DFT results

white tin (tin) by r²SCAN → unit cell volume 110.3 Å³, number of atoms in the cell 4, volume per atom 27.58 Å³
Ga2Cd2O5 (space group R3m, rhombohedral) by HSE06 → unit cell volume (hexagonal axes) 338.3 Å³, number of atoms in the cell 27
IrGa6TeSe (space group P-62m, hexagonal) by PBEsol → unit cell volume (Z = 2) 352.6 Å³
PtWHf2 (space group P4/mmm, tetragonal) by HSE06 → unit cell volume 72.68 Å³, number of atoms in the cell 4
MgAlCrO4 (space group P4122) by r²SCAN+U → unit cell volume (Z = 4) 277.2 Å³, volume per atom 9.900 Å³
Sr3NTe (space group Pm-3m, cubic) by PBEsol → unit cell volume (5 atoms) 136.0 Å³
Sn2CuCoHf2 (space group Pmn21, orthorhombic) by r²SCAN → unit cell volume (Z = 2) 214.6 Å³, volume per atom 17.88 Å³
PtSbS (space group P213, cubic) by PBEsol → unit cell volume (12 atoms) 235.7 Å³
Hf4RuAlC2 (space group P-6m2) by r²SCAN (remark: doubtful) → unit cell volume 126.1 Å³, number of formula units Z 1, volume per atom 15.77 Å³
WS2 (space group R-3m) by HSE06+D3(BJ) → unit cell volume (hexagonal axes, 9 atoms) 148.0 Å³
ZrSiC2 (space group P3m1, trigonal) by SevenNet-l3i5 (machine-learned potential) → unit cell volume 107.6 Å³, number of formula units Z 2, volume per atom 13.45 Å³
BaAs2Bi (space group C2/m) by r²SCAN → unit cell volume (16 atoms) 509.9 Å³
RuSrBa2O6 (space group I4/m, tetragonal) by PET-OMat-S (machine-learned potential) (remark: not the ground state) → unit cell volume 319.9 Å³, number of atoms in the cell 20, volume per atom 15.99 Å³
2H-SiC (space group P63mc) by PBEsol → unit cell volume 41.36 Å³, number of formula units Z 2, volume per atom 10.34 Å³
Sr6N2OF3 (space group C2/m, monoclinic) by PBEsol → unit cell volume 436.2 Å³, number of atoms in the cell 24, volume per atom 18.17 Å³
chalcopyrite silver aluminum selenide (space group I-42d, tetragonal) by LDA → unit cell volume (16 atoms) 373.3 Å³
NiAs-type MgS (space group P63/mmc) by PBEsol → unit cell volume (Z = 2) 69.90 Å³, volume per atom 17.47 Å³
Mn2La3O7 (space group I4/mmm, tetragonal) by CHGNet 0.3.0 (machine-learned potential) → unit cell volume (24 atoms) 329.6 Å³
Li3MgV2Pd18 (space group I4mm) by PBEsol → unit cell volume 679.8 Å³, number of formula units Z 2, volume per atom 14.16 Å³
BP3N6 (space group P63/m) by r²SCAN → unit cell volume 217.0 Å³, number of atoms in the cell 20
AlGaO3 (space group Pnma) by r²SCAN → unit cell volume (Z = 4) 185.5 Å³
Y2MgGeSb (space group Pmc21, orthorhombic) by PBEsol → unit cell volume 234.8 Å³, number of atoms in the cell 10
ordered Sr0.5Ca0.5I2 (space group P2/m, monoclinic) by HSE06+D3 → unit cell volume 268.4 Å³, number of atoms in the cell 6
cubic germanium selenide by rVV10 (remark: doubtful) → unit cell volume 189.2 Å³, number of formula units Z 4